- Tl/InAlAs₂(001) interface: DFT-r2SCAN interface energy E_int 0.666 J/m²